First-principles data

| Formula | Symmetry | Method | Remark | Result |
|---|---|---|---|---|
| CsRb3Ta4O12 | R3m | r²SCAN | - | total magnetic moment 0.00 μB/formula unit |
| Fe2CoPd | Fm-3m | r²SCAN | - | magnetic moment 8.6 μB/formula unit |
| Mn2PtAg | F222 | r²SCAN | another spin order may be lower | magnetic moment per formula unit 8.72 μB |
| MnFeGa2 | Pmmm | r²SCAN | - | total magnetic moment 0.00 μB per formula unit |
| Sr3Cu4O8 | Ibam | r2SCAN+U | - | net magnetic moment 0.00 μB per formula unit |
| Na4Mg5Se5Cl4 | Pmn21 | r²SCAN | - | net magnetic moment 0.00 μB per formula unit |
| Ta2WNi9 | I4/mmm | r²SCAN | - | total magnetic moment 0.00 μB per formula unit |
| Mg2Zr | I4/mmm | r²SCAN | the magnetic order is undecided | total magnetic moment 0.00 μB/formula unit |
| Na2BiCuBr6 | R3 | r2SCAN+rVV10 | - | total spin moment 0.00 μB per formula unit |
| Ba2LuO5 | P-1 | r²SCAN | the magnetic order is undecided | total spin moment 0.50 μB per formula unit |
| BaCo4Sb2O12 | I4/m | r2SCAN+U | - | M_tot 0.00 μB per formula unit |
| Zr5FeZn4 | P4/mmm | r2SCAN+rVV10 | - | net magnetic moment 0.44 μB/formula unit |
| MgGa2SiN4 | Pmn21 | GGA-PBE | - | net magnetic moment 0.00 μB per formula unit |
| SnNb2O6 | C2/c | r2SCAN+rVV10 | - | magnetic moment 0.00 μB/formula unit |
| Fe3Co2Ni | P2/m | r²SCAN | another spin order may be lower | magnetic moment 13.42 μB/formula unit |
| CsThIr4Ge4 | P4mm | r²SCAN | - | total spin moment 0.00 μB per formula unit |